First-principles data

crystal; symmetry; method; density of states within about 0.2 eV of the Fermi level [states/eV per atom]; mean Fermi velocity [10⁵ m/s]; Drude plasma energy (mean over directions) [eV]; resistivity times mean free path, ρλ (mean over directions) [10⁻¹⁶ Ω m²]; experiment
Ag; Fm-3m; PW91; 0.262; 14.25; 9.240; 8.352; plasma energy 9.2 eV (Drude fit with constant interband permittivity)